{"compound": "FeGa", "space_group": "R-3m", "method": "PBEsol+DMFT at 600 K with a fixed double counting", "minimum of the magnetic-ion character at the VBM and at the CBM (DMFT, 0 if gapless or if the gap is set by a wide band) [%]": 0.00}
{"compound": "Cu8Ga7RuO16", "space_group": "P1", "method": "r²SCAN", "net magnetic moment μ [μ_B/atom]": 0.1}
{"compound": "Ta5WMo6(001) surface", "space_group": "Immm", "system": "13.5 Å thick film", "method": "PET-OMat-S (machine-learned potential)", "surface energy σ [J m-2]": 2.6}
{"compound": "La4As2O3S6", "space_group": "Iba2", "method": "r²SCAN", "shear modulus μ [GPa]": 24.0, "Young modulus [GPa]": 61.5, "lateral contraction ratio ν": 0.28, "volumetric mass density [g/cm^3]": 4.58, "bulk modulus [GPa]": 45.6, "A^U": 0.82}
{"compound": "perovskite YScO3(001)/hexagonal Co(10-11), which rearranged", "method": "r²SCAN+rVV10", "remark": "an idealized interface; this method failed its lab check", "inverse interface capacitance (electronic and ionic response) [m²/F]": -1.5, "interface contribution to EOT (relaxed ions) [angstrom]": -0.5}
{"compound": "C10H10Cd2N4O10", "space_group": "P21/c", "method": "r²SCAN+rVV10", "enthalpy of formation [eV/atom]": -0.7}
{"compound": "C9H20Cl2O4Ti", "space_group": "P-1", "method": "r²SCAN+rVV10", "m_e* (DOS) [m_0]": 21, "effective conduction band density of states (300 K) [cm^-3]": 2.3e+21, "E_CB2 − E_CB1 [eV]": 0.05, "valence-band hole effective mass [m_0]": 13, "m_dh* [m_0]": 11, "N_V (300 K) [cm^-3]": 8.7e+20}
{"compound": "CaMgAl4", "space_group": "F-43m", "method": "GGA-PBEsol", "density of states within about 0.2 eV of the Fermi energy [states/eV per atom]": 0.442, "isotropic shear modulus μ (Hill approximation) [GPa]": 26.43, "Young's modulus (Voigt–Reuss–Hill average) [GPa]": 69.30, "elastic tensor component C11 [GPa]": 102.5, "elastic tensor component C12 [GPa]": 40.27, "elastic tensor component C44 [GPa]": 23.69}